First-principles data

We ran r2SCAN+rVV10 on a Ba3TiS5(001) [I4/mcm]/tin monoxide (001) [P4/nmm] stack and found that its work of separation per unit area is 0.45 J/m², its shortest distance across the interface is 2.57 Å and its interface dipole is -2.07 eV. When Zn5Co19O32 (R3m) is calculated with r2SCAN+U, the electron effective mass m* is 1.30 m₀. We ran r2SCAN+rVV10 on Ag2GeTe2S (Cmc2_1) and found that its formation energy is -0.09 eV per atom. We ran HSE06 + spin-orbit coupling on Ba3Si4P6 (P2_1/m) and found that its intrinsic carrier conc. (T = 600 K) is 1.1e+15 per cm³ and its intrinsic carrier conc. (T = 900 K) is 8.3e+16 per cm³. When Ca2PtO4 (Cmmm) (T = 600 K) is calculated with r²SCAN, the phonon thermal conductivity is 10 W/(m·K), the lattice thermal conductivity κ_pure of isotopically pure material is 11 W/(m·K), the lattice thermal conductivity including grain-boundary scattering (100 nm grains) is 7.6 W/(m·K), the lattice heat diffusivity is 3.9 mm²/s, the isochoric heat capacity Cv is 2.69 MJ/(m³ K) and the specific-heat-weighted anharmonic phonon linewidth in percent of frequency is 2.4. We ran r²SCAN on CaIr2Al2 (P4/nmm) and found that its mean Ca Bader volume is 13.1 Å^3, its mean Ir Bader volume is 32.0 Å^3 and its mean Al Bader volume is 6.5 Å^3. We ran r²SCAN on La2NiRh4P3 (P-4m2) and found that its La 5d PDOS at E_F (states/eV/La atom) is 0.45, its La 4f PDOS at E_F (states/eV/La atom) is 0.070, its Ni 3d PDOS at E_F (states/eV/Ni atom) is 1.48, its Rh 4d PDOS at E_F (states/eV/Rh atom) is 0.66 and its P 3p PDOS at E_F (states/eV/P atom) is 0.27. When PbFCl-type LaSeF (111) (P4/nmm) is calculated with r²SCAN, the surface formation energy is 0.64 J/m². We ran r2SCAN and r2SCAN+rVV10 on ordered Cd0.5Zn0.5Se (Pmn2_1) and found that its highest LO frequency of the IR-active modes is 237 cm^-1. When Sb on Pb's site in Rb2PbO3 (Pnma) (in the growth that favours it most) is calculated with r2SCAN with HSE06 band edges (remark: further charges may be stable), the formation energy (charge +1, Fermi level at VBM) is -1.68 eV. We ran HSE on TaGeP (P4/nmm) and found that its lowest zone-center optical phonon frequency (negative if imaginary) is 84.66 cm^-1. When NaFePO4 (Pnma) is calculated with r2SCAN+U, the formation energy is -2.31 eV per atom. We ran r²SCAN on Y5Co2B6 (R-3m) (remark: metallic, and in good metals electrons carry most of the heat) and found that its Pugh's ratio B/G is 1.34, its longitudinal elastic wave velocity (v_l) is 6.24 km s⁻¹, its v_t is 3.81 km s⁻¹, its mean acoustic wave velocity is 4.21 km s⁻¹, its Debye temperature θ_D is 507 K and its κ_min is 1.3 W/(m·K). We ran LDA on RuNi5Sn2 (I4/mmm) and found that its density of electronic states g(E) within roughly 0.2 eV on either side of the Fermi level is 1.338 states/eV per atom and its largest on-site spin moment is 0.000 Bohr magnetons. We ran r²SCAN on Nb2V3Ge (R-3m) and found that its reflectance at a wavelength of 450 nm is 54 %, its reflectance at a wavelength of 550 nm is 61 %, its reflectance at a wavelength of 633 nm is 62 % and its reflectance at a wavelength of 650 nm is 61 %. We ran r²SCAN on LaIrSbO6 (P312) and found that its N_v at 300 K is 1.3e+20 per cm³, its spacing between the uppermost valence band and the next one of like spin is 0.26 eV and its absolute VBM↑–VBM↓ separation is 0.23 eV. We ran r2SCAN+rVV10 on PaBrCl4 (Pnnm) and found that its electron effective mass along the c axis is 34 m₀. We ran r²SCAN on MgAgZn2Se4 (P1) and found that its mass per unit volume is 4.917 g/cm3, its mean NN distance is 2.473 Å, its unit-cell edge length a is 7.065 Å, its cell length b is 7.211 Å and its c is 8.171 Å. When FePd3 (Pmmn) is calculated with GGA-PBEsol, the phonon-limited resistivity along the most conductive direction at 300 K is 4.52 uOhm cm, the average phonon-limited current spin polarization is 91 %, the magnitude of the average transport spin polarization (electron–phonon scattering only) is 91 % and the maximum current spin polarization in any direction (electron–phonon scattering only) is 92 %. We ran r2SCAN with HSE06 band edges on interstitial magnesium in hexagonal GaN (in the growth regime where the defect forms most readily) (remark: further charges may be stable) and found that its midgap formation energy is 2.96 eV. When ScRu3C (Pm-3m) is calculated with r²SCAN, the CIELAB lightness is 75, the a* coordinate in CIELAB color space is 0.00, the CIE b* is -7 and the C* is 7. When AlInAs2(112) [P-4m2] [zincblende (110)] on top of InGaP2(112) [P-4m2] [zincblende (110)], coincidence cell 2 is calculated with r2SCAN+rVV10 with dielectric-dependent hybrid r2SCAN band edges (remark: not checked against measurements), the valence band discontinuity ΔE_v (positive if higher in the film) is 0.23 eV and the conduction band discontinuity ΔE_c (positive if higher in the film) is -0.08 eV. We ran r²SCAN on In(SO4)(OH) (C2/c) and found that its mean In Bader volume is 11.4 Å^3, its mean H Bader volume is 1.8 Å^3, its mean S Bader volume is 3.4 Å^3 and its mean O Bader volume is 15.8 Å^3. We ran r2SCAN+rVV10 on Cs2TlCd2Cl7 (I4/mmm) and found that its mean Cs Bader volume is 38.0 Å^3, its mean Tl Bader volume is 32.6 Å^3, its mean Cd Bader volume is 15.2 Å^3 and its mean Cl Bader volume is 30.8 Å^3. We ran r2SCAN+U on Fe3GaO6 (Ima2) and found that its mass per unit volume is 5.08 g/cm3 and its decomposition energy (negative if stable) is 66 meV/atom. We ran r²SCAN on CoIr (Pmmn) and found that its Co 3d orbital occupancy per atom is 7.7, its E_F-referenced center of mass of the occupied Co 3d partial DOS is -2.80 eV, its Ir 5d orbital occupancy per atom is 7.9 and its E_F-referenced center of mass of the occupied Ir 5d partial DOS is -3.81 eV. When C5H14AsNO4 (P2_1) is calculated with r2SCAN+rVV10, the electron effective mass m* is 1.20 m₀. We ran r²SCAN on Ta5Mo4Au (P4/mmm) and found that its density of states at the Fermi energy is 0.83 per eV per atom. We ran r²SCAN on VFeB (Pmma) and found that its density of states at the Fermi energy is 0.55 per eV per atom. We ran HSE on PbTm2S4 (Pnma) (remark: 4f levels left out) and found that its calculated band gap E_g is 3.12 eV. We ran r2SCAN+U on FrMgNiF6 (Imma) and found that its spacing between the uppermost valence band and the next one of like spin is 0.00 eV. We ran HSE06 + spin-orbit coupling on conduction electrons in YZnF5 (C2/c) and found that its Seebeck coefficient S at T = 600 K and doping concentration 1e+18 cm⁻³ is -512 uV/K, its Seebeck coefficient S at T = 600 K and doping concentration 1e+19 cm⁻³ is -316 uV/K and its Seebeck coefficient S at T = 600 K and doping concentration 1e+20 cm⁻³ is -137 uV/K.